{"compound": "Mn3 Pt1", "space_group": "P63/mmc, no. 194", "method": "r2SCAN", "E above hull [meV/atom]": 24, "cohesive energy per atom [eV atom⁻¹]": 4.30, "D(EF) [per eV per atom]": 0.48, "γ_band [mJ/(mol K²)]": 4.52, "density ρ [g/cm³]": 10.27, "formation energy with SOC [eV atom⁻¹]": -0.451}
{"compound": "Ag1 Ga2 Rh2", "space_group": "P4/mbm, no. 127", "method": "r2SCAN", "E above hull [meV/atom]": 96, "cohesive energy per atom [eV atom⁻¹]": 4.37, "D(EF) [per eV per atom]": 0.35, "γ_band [mJ/(mol K²)]": 4.05, "density ρ [g/cm³]": 10.19}
{"compound": "Ag2 As1 Mn1 Se4", "space_group": "I-4, no. 82", "method": "r2SCAN+rVV10", "E above hull [meV/atom]": 103, "cohesive energy per atom [eV atom⁻¹]": 3.19, "D(EF) [per eV per atom]": 0.08, "γ_band [mJ/(mol K²)]": 1.44, "density ρ [g/cm³]": 5.36}
{"compound": "YCo2Al3", "space_group": "P6/mmm", "method": "r2SCAN", "E above hull [meV/atom]": 56, "cohesive energy per atom [eV atom⁻¹]": 4.52, "D(EF) [per eV per atom]": 0.51, "γ_band [mJ/(mol K²)]": 7.20, "density ρ [g/cm³]": 5.07}
{"compound": "C1 Ga6 Ta10", "space_group": "P-31m, no. 162", "method": "r2SCAN", "E above hull [meV/atom]": 0.0, "cohesive energy per atom [eV atom⁻¹]": 6.56, "D(EF) [per eV per atom]": 0.53, "γ_band [mJ/(mol K²)]": 21.1, "density ρ [g/cm³]": 13.84, "formation energy with SOC [eV atom⁻¹]": -0.440}
{"compound": "CaCu5-type YNi5", "observed": "Sommerfeld coefficient 36.42 mJ/(mol K²) (Haucke compound, polycrystal, low-temperature calorimetry), density 7.76 g/cm³ (CaCu5 type, X-ray density from lattice constants)", "method": "r2SCAN", "E above hull [meV/atom]": 0.0, "cohesive energy per atom [eV atom⁻¹]": 4.86, "D(EF) [per eV per atom]": 0.72, "γ_band [mJ/(mol K²)]": 10.14, "density ρ [g/cm³]": 7.99}
{"compound": "Y4CoRh3", "space_group": "P4/mmm", "method": "r2SCAN", "E above hull [meV/atom]": 22, "cohesive energy per atom [eV atom⁻¹]": 5.37, "D(EF) [per eV per atom]": 0.36, "γ_band [mJ/(mol K²)]": 6.72, "density ρ [g/cm³]": 7.56}
{"compound": "In1 Pd1", "space_group": "Cmcm, no. 63", "method": "r2SCAN", "E above hull [meV/atom]": 52, "cohesive energy per atom [eV atom⁻¹]": 3.77, "D(EF) [per eV per atom]": 0.33, "γ_band [mJ/(mol K²)]": 1.54, "density ρ [g/cm³]": 10.25}
{"compound": "Co1 Mo5 Rh6", "space_group": "Immm, no. 71", "method": "r2SCAN", "E above hull [meV/atom]": 60, "cohesive energy per atom [eV atom⁻¹]": 5.59, "D(EF) [per eV per atom]": 0.64, "γ_band [mJ/(mol K²)]": 18.0, "density ρ [g/cm³]": 11.28}
{"compound": "Co2Si", "space_group": "Pnma", "observed": "density 7.28 g/cm³ (273 K)", "method": "r2SCAN", "E above hull [meV/atom]": 4, "cohesive energy per atom [eV atom⁻¹]": 5.02, "D(EF) [per eV per atom]": 0.47, "γ_band [mJ/(mol K²)]": 3.33, "density ρ [g/cm³]": 7.74}
{"compound": "La1 Ni1 Pd1 Sn2", "space_group": "P4/nmm, no. 129", "method": "r2SCAN", "E above hull [meV/atom]": 30, "cohesive energy per atom [eV atom⁻¹]": 4.54, "D(EF) [per eV per atom]": 0.60, "γ_band [mJ/(mol K²)]": 7.10, "density ρ [g/cm³]": 8.31, "formation energy with SOC [eV atom⁻¹]": -0.703}
{"compound": "Co4 Ni1 Zr1", "space_group": "F-43m, no. 216", "method": "r2SCAN", "E above hull [meV/atom]": 93, "cohesive energy per atom [eV atom⁻¹]": 4.99, "D(EF) [per eV per atom]": 1.15, "γ_band [mJ/(mol K²)]": 16.26, "density ρ [g/cm³]": 8.51}
{"compound": "Ba2CaInTe5", "space_group": "Cmc21", "method": "r2SCAN+rVV10", "E above hull [meV/atom]": 84, "cohesive energy per atom [eV atom⁻¹]": 3.85, "D(EF) [per eV per atom]": 0.53, "γ_band [mJ/(mol K²)]": 11.16, "density ρ [g/cm³]": 5.43, "formation energy with SOC [eV atom⁻¹]": -1.434}
{"compound": "K3 Mn2 O8", "space_group": "R-3m, no. 166", "method": "r2SCAN+U", "E above hull [meV/atom]": 41, "D(EF) [per eV per atom]": 0.29, "γ_band [mJ/(mol K²)]": 9.0, "density ρ [g/cm³]": 2.95}
{"compound": "Al5 Ca1 Cu1 Pt1", "space_group": "Imm2, no. 44", "method": "r2SCAN", "E above hull [meV/atom]": 40, "cohesive energy per atom [eV atom⁻¹]": 4.30, "D(EF) [per eV per atom]": 0.24, "γ_band [mJ/(mol K²)]": 4.64, "density ρ [g/cm³]": 5.09, "formation energy with SOC [eV atom⁻¹]": -0.592}
{"compound": "In5 Sc1 Sr4", "space_group": "P4/mmm, no. 123", "method": "r2SCAN", "E above hull [meV/atom]": 46, "cohesive energy per atom [eV atom⁻¹]": 2.84, "D(EF) [per eV per atom]": 0.52, "γ_band [mJ/(mol K²)]": 12.3, "density ρ [g/cm³]": 5.23}
{"compound": "Ni4 Pt1 Y1", "space_group": "Cmmm, no. 65", "method": "r2SCAN", "E above hull [meV/atom]": 0.0, "cohesive energy per atom [eV atom⁻¹]": 5.21, "D(EF) [per eV per atom]": 0.70, "γ_band [mJ/(mol K²)]": 9.90, "density ρ [g/cm³]": 10.14, "formation energy with SOC [eV atom⁻¹]": -0.468}
{"compound": "Ca8Zn2Ga", "space_group": "C2/m", "method": "r2SCAN", "E above hull [meV/atom]": 27, "cohesive energy per atom [eV atom⁻¹]": 2.22, "D(EF) [per eV per atom]": 0.59, "γ_band [mJ/(mol K²)]": 15.3, "density ρ [g/cm³]": 2.48}
{"compound": "NdIr3B2", "space_group": "P6/mmm", "method": "r2SCAN", "remark": "4f levels left out", "E above hull [meV/atom]": 31, "D(EF) [per eV per atom]": 0.36, "γ_band [mJ/(mol K²)]": 5.04, "density ρ [g/cm³]": 14.99, "formation energy with SOC [eV atom⁻¹]": -0.687}
{"compound": "CePtAl4Ge2", "space_group": "R-3m", "method": "r2SCAN", "E above hull [meV/atom]": 0.0, "cohesive energy per atom [eV atom⁻¹]": 4.72, "D(EF) [per eV per atom]": 0.26, "γ_band [mJ/(mol K²)]": 4.88, "density ρ [g/cm³]": 6.04, "formation energy with SOC [eV atom⁻¹]": -0.748}
{"compound": "Ag1 Ni1 Se4", "space_group": "P2/c, no. 13", "method": "r2SCAN", "E above hull [meV/atom]": 84, "cohesive energy per atom [eV atom⁻¹]": 3.06, "D(EF) [per eV per atom]": 0.73, "γ_band [mJ/(mol K²)]": 10.26, "density ρ [g/cm³]": 6.23}
{"compound": "Co1 Cr1 Ga1 Ni1", "space_group": "F-43m, no. 216", "method": "r2SCAN", "E above hull [meV/atom]": 32, "cohesive energy per atom [eV atom⁻¹]": 4.09, "D(EF) [per eV per atom]": 0.47, "γ_band [mJ/(mol K²)]": 4.40, "density ρ [g/cm³]": 8.44}
{"compound": "Mo1 Rh2 V1", "space_group": "Cmmm, no. 65", "method": "r2SCAN", "E above hull [meV/atom]": 43, "cohesive energy per atom [eV atom⁻¹]": 5.58, "D(EF) [per eV per atom]": 0.80, "γ_band [mJ/(mol K²)]": 7.56, "density ρ [g/cm³]": 10.47}
{"compound": "Au4 Ni1 Zn3", "space_group": "P4/mmm, no. 123", "method": "r2SCAN", "E above hull [meV/atom]": 53, "cohesive energy per atom [eV atom⁻¹]": 2.99, "D(EF) [per eV per atom]": 0.36, "γ_band [mJ/(mol K²)]": 6.72, "density ρ [g/cm³]": 14.29, "formation energy with SOC [eV atom⁻¹]": -0.154}
{"compound": "Sc13 Zr3", "space_group": "Amm2, no. 38", "method": "r2SCAN", "E above hull [meV/atom]": 73, "cohesive energy per atom [eV atom⁻¹]": 4.27, "D(EF) [per eV per atom]": 1.00, "γ_band [mJ/(mol K²)]": 37.8, "density ρ [g/cm³]": 3.62}
{"compound": "Cr1 V6 W1", "space_group": "Cmmm, no. 65", "method": "r2SCAN", "E above hull [meV/atom]": 34, "cohesive energy per atom [eV atom⁻¹]": 4.93, "D(EF) [per eV per atom]": 1.22, "γ_band [mJ/(mol K²)]": 23.04, "density ρ [g/cm³]": 8.36, "formation energy with SOC [eV atom⁻¹]": 0.007}
{"compound": "Ir1 N1 Ti2", "space_group": "R-3m, no. 166", "method": "r2SCAN", "E above hull [meV/atom]": 111, "cohesive energy per atom [eV atom⁻¹]": 6.66, "D(EF) [per eV per atom]": 0.71, "γ_band [mJ/(mol K²)]": 6.68, "density ρ [g/cm³]": 10.17, "formation energy with SOC [eV atom⁻¹]": -1.337}
{"compound": "YZrIn2", "space_group": "Cmmm", "method": "r2SCAN", "E above hull [meV/atom]": 64, "cohesive energy per atom [eV atom⁻¹]": 4.12, "D(EF) [per eV per atom]": 0.58, "γ_band [mJ/(mol K²)]": 5.48, "density ρ [g/cm³]": 7.10}
{"compound": "Ba2Sn3Sb", "space_group": "Fmmm", "method": "r2SCAN", "E above hull [meV/atom]": 111, "cohesive energy per atom [eV atom⁻¹]": 3.39, "D(EF) [per eV per atom]": 0.42, "γ_band [mJ/(mol K²)]": 5.94, "density ρ [g/cm³]": 5.67, "formation energy with SOC [eV atom⁻¹]": -0.656}
{"compound": "B4 Fe3 Mg1", "space_group": "Cmcm, no. 63", "method": "r2SCAN", "E above hull [meV/atom]": 155, "cohesive energy per atom [eV atom⁻¹]": 5.14, "D(EF) [per eV per atom]": 0.27, "γ_band [mJ/(mol K²)]": 5.04, "density ρ [g/cm³]": 5.56}
{"compound": "Ca1 Cu2 Eu2 O6", "space_group": "C2/c, no. 15", "method": "r2SCAN+U", "E above hull [meV/atom]": 36, "D(EF) [per eV per atom]": 0.18, "γ_band [mJ/(mol K²)]": 4.7, "density ρ [g/cm³]": 6.85}
{"compound": "Ir2 Y1 Zn4", "space_group": "P42/mnm, no. 136", "method": "r2SCAN", "E above hull [meV/atom]": 66, "cohesive energy per atom [eV atom⁻¹]": 3.91, "D(EF) [per eV per atom]": 0.44, "γ_band [mJ/(mol K²)]": 7.21, "density ρ [g/cm³]": 10.6, "formation energy with SOC [eV atom⁻¹]": -0.430}